Calculated properties

Formula	Space group	Method	Unit cell volume [Å³]	Number of atoms in the cell	Volume per atom [Å³]
Ba$_{2}$LaSbO$_{6}$	C2/m, No. 12	PBEsol	320.2	20	16.01